Simulation summary

Compound  Symmetry  Method  Result  measured
alpha-NiS  P63/mmc  MACE-MPA-0 (machine-learned potential)  formation enthalpy -0.3 eV per atom  formation enthalpy = -92.8 kJ/mol (NiAs type, 298 K)
ZnSiN2  P3m1  PBE  lowest optical phonon frequency at Γ (imaginary shown as negative) 164.1 cm^-1  -
InTeI  Pmmn  r2SCAN with spin-orbit coupling  VB-edge spin splitting Δv from r2SCAN 0.000 meV; r2SCAN Rashba coefficient αR at the valence band maximum 0.00 eV Å; CBM spin splitting (r2SCAN) 0.000 meV; αR (CBM, r2SCAN) 0.00 eV Å; r2SCAN VBM valley splitting 0.000 meV  -
HfZrTiN3  I4mm  PBEsol  volume per atom 11 Å^3/atom  -